Calculated properties

r²SCAN gives NaNpP2O7 (space group C2, No. 5) a formation energy per atom of -2.73 eV per atom. r2SCANh predicts that Lu3SbO7 (space group Cmcm, No. 63) has a formation energy per atom of -3.22 eV per atom. r2SCAN+rVV10 predicts that Al8As6S3 (space group Cmc21, No. 36) has a formation energy per atom of -0.77 eV per atom. r²SCAN predicts that C15 YFe2 (space group Fd-3m) has a formation energy per atom of 0.04 eV per atom. MACE-MPA-0 (machine-learned potential) predicts that scandium disilicide (space group Cmcm, No. 63) has a formation energy per atom of -0.53 eV per atom. DFT-LDA predicts that Li2TlPBr6 (space group R-3) has a formation energy per atom of -1.14 eV per atom. r²SCAN predicts that Ba3Ag5 (space group Cmcm, No. 63) has a formation energy per atom of -0.28 eV per atom. LAK predicts that ZrAuIn2 (space group P4/mmm) (remark: doubtful: it includes the strain energy of another functional's geometry) has a formation energy per atom of -0.35 eV per atom. r2SCAN+rVV10 predicts that α′-Ag3In (space group Pm-3m, No. 221) has a formation energy per atom of -0.05 eV per atom. PET-OMAD-S (machine-learned potential) gives PtAg3 (space group Pm-3m, No. 221) a formation energy per atom of 0.02 eV per atom. r2SCAN+D3(BJ) gives Ga4Se3S (space group P-6m2) a formation energy per atom of -0.71 eV per atom. r²SCAN gives δ-gallium a formation energy per atom of 0.09 eV per atom.